Calculated properties

Sb1 Se3 Y1 in P21/m, monoclinic, at 600 K by r2SCAN+rVV10 -> median speed of the phonons responsible for heat conduction along the hardest heat-flow direction 1.1 km s⁻¹, median relaxation time of heat-carrying phonons along the lowest-κ direction 36 ps
magnesium metatitanate in P-1, triclinic, at 300 K by r²SCAN -> median speed of the phonons responsible for heat conduction along the hardest heat-flow direction 2.2 km s⁻¹, median relaxation time of heat-carrying phonons along the lowest-κ direction 14 ps
Au2InGaO6 in C2/c, at 300 K by r²SCAN -> median speed of the phonons responsible for heat conduction along the hardest heat-flow direction 1.4 km s⁻¹, median relaxation time of heat-carrying phonons along the lowest-κ direction 4.8 ps
N4 Na2 Np1 Pu1 in P2/m, monoclinic, at 300 K by r²SCAN -> median group speed of heat-carrying modes in the direction of best heat conduction 2.6 km s⁻¹, τ_median of heat carriers along the axis of largest κ 5.8 ps
Bi2 I1 O4 Pr1 in P4/mmm, tetragonal, at 600 K by r²SCAN -> median group speed of heat-carrying modes in the direction of best heat conduction 1.6 km s⁻¹, τ_median of heat carriers along the axis of largest κ 3.7 ps
Ag1 Cr1 O8 P2 in P-1, triclinic, at 300 K by r2SCAN+U -> median speed of the phonons responsible for heat conduction along the hardest heat-flow direction 1.6 km s⁻¹, median relaxation time of heat-carrying phonons along the lowest-κ direction 7.1 ps
BaIn2Se4 in I422, at 600 K by r2SCAN+rVV10 -> median group speed of heat-carrying modes in the direction of best heat conduction 1.5 km s⁻¹, τ_median of heat carriers along the axis of largest κ 5.3 ps
Cu2PO4 in P-1, at 300 K by r²SCAN -> median speed of the phonons responsible for heat conduction along the hardest heat-flow direction 0.98 km s⁻¹
Co1 Ge1 Te3 in R-3, rhombohedral, at 600 K by r2SCAN+rVV10 -> median group speed of heat-carrying modes in the direction of best heat conduction 2.1 km s⁻¹, τ_median of heat carriers along the axis of largest κ 22 ps
β-technetium trichloride, at 300 K by r2SCAN+rVV10 -> median group speed of heat-carrying modes in the direction of best heat conduction 2.5 km s⁻¹, τ_median of heat carriers along the axis of largest κ 14 ps
Cr1 Nd1 S3 in Pnma, orthorhombic, at 600 K by r²SCAN -> median group speed of heat-carrying modes in the direction of best heat conduction 2.0 km s⁻¹, τ_median of heat carriers along the axis of largest κ 3.1 ps
3R-tungsten disulphide, at 300 K by r2SCAN+rVV10 -> median speed of the phonons responsible for heat conduction along the hardest heat-flow direction 1.1 km s⁻¹, median relaxation time of heat-carrying phonons along the lowest-κ direction 90 ps
O3 Pd2 Rb1 in R-3m, rhombohedral, at 300 K by r²SCAN -> median group speed of heat-carrying modes in the direction of best heat conduction 1.9 km s⁻¹, τ_median of heat carriers along the axis of largest κ 7.7 ps
aluminum monoselenide in P63mc, hexagonal, at 600 K by r2SCAN+rVV10 -> median group speed of heat-carrying modes in the direction of best heat conduction 2.2 km s⁻¹, τ_median of heat carriers along the axis of largest κ 17 ps
scandium thiophosphate in P-1, triclinic, at 600 K by r2SCAN+rVV10 -> median group speed of heat-carrying modes in the direction of best heat conduction 2.5 km s⁻¹, τ_median of heat carriers along the axis of largest κ 5.1 ps
Ho2 S4 Sr1 in Pnma, orthorhombic, at 600 K by r²SCAN -> median group speed of heat-carrying modes in the direction of best heat conduction 1.6 km s⁻¹, τ_median of heat carriers along the axis of largest κ 3.9 ps
Rb1 S4 Y1 in P4/nbm, tetragonal, at 300 K by r²SCAN -> median speed of the phonons responsible for heat conduction along the hardest heat-flow direction 1.9 km s⁻¹, median relaxation time of heat-carrying phonons along the lowest-κ direction 13 ps
YInSe3 in R3m, at 300 K by r2SCAN+rVV10 -> median group speed of heat-carrying modes in the direction of best heat conduction 1.4 km s⁻¹, τ_median of heat carriers along the axis of largest κ 23 ps
vanadium aluminum carbide MAX phase in P63/mmc, hexagonal, at 300 K by r²SCAN -> median group speed of heat-carrying modes in the direction of best heat conduction 2.5 km s⁻¹, τ_median of heat carriers along the axis of largest κ 24 ps
Ti3W(PO4)6 in R3, at 300 K by r²SCAN -> median vg (heat carriers) 1.8 km s⁻¹
manganese metasilicate clinopyroxene, at 300 K by r2SCAN+U -> median speed of the phonons responsible for heat conduction along the hardest heat-flow direction 2.2 km s⁻¹, median relaxation time of heat-carrying phonons along the lowest-κ direction 8.5 ps
calcium metaniobate in C2/m, monoclinic, at 300 K by r²SCAN -> median speed of the phonons responsible for heat conduction along the hardest heat-flow direction 1.8 km s⁻¹, median relaxation time of heat-carrying phonons along the lowest-κ direction 7.4 ps
nickel(II) sulfate in P21/m, monoclinic, at 600 K by r2SCAN+U+rVV10 -> median speed of the phonons responsible for heat conduction along the hardest heat-flow direction 1.7 km s⁻¹, median relaxation time of heat-carrying phonons along the lowest-κ direction 6.3 ps
vanadyl hydroxide in C2/c, monoclinic, at 300 K by r2SCAN+U+rVV10 -> median speed of the phonons responsible for heat conduction along the hardest heat-flow direction 2.4 km s⁻¹, median relaxation time of heat-carrying phonons along the lowest-κ direction 13 ps
BiSc3S6 in P21/m, at 300 K by r²SCAN -> median speed of the phonons responsible for heat conduction along the hardest heat-flow direction 1.3 km s⁻¹, median relaxation time of heat-carrying phonons along the lowest-κ direction 8.6 ps
Ba1 Co2 O8 P2 in R-3, rhombohedral, at 600 K by r2SCAN+U -> median group speed of heat-carrying modes in the direction of best heat conduction 2.3 km s⁻¹, τ_median of heat carriers along the axis of largest κ 2.0 ps
ytterbium thioaluminate in Cccm, orthorhombic, at 300 K by r²SCAN -> median speed of the phonons responsible for heat conduction along the hardest heat-flow direction 1.7 km s⁻¹, median relaxation time of heat-carrying phonons along the lowest-κ direction 14 ps
KIn(SeO3)2 in Pnma, at 300 K by r²SCAN -> median group speed of heat-carrying modes in the direction of best heat conduction 2.0 km s⁻¹, τ_median of heat carriers along the axis of largest κ 5.5 ps
2H-LiNbS2, at 300 K by r²SCAN -> median speed of the phonons responsible for heat conduction along the hardest heat-flow direction 1.7 km s⁻¹, median relaxation time of heat-carrying phonons along the lowest-κ direction 9.0 ps
Sr2YFeO5 in Cmc21, at 600 K by r2SCAN+U -> median speed of the phonons responsible for heat conduction along the hardest heat-flow direction 1.9 km s⁻¹, median relaxation time of heat-carrying phonons along the lowest-κ direction 3.4 ps
InSiS3 in C2/m, at 300 K by r2SCAN+rVV10 -> median group speed of heat-carrying modes in the direction of best heat conduction 2.3 km s⁻¹, τ_median of heat carriers along the axis of largest κ 2.9 ps
cadmium sulphate in Cmcm, orthorhombic, at 300 K by r²SCAN -> median vg (heat carriers) 2.3 km s⁻¹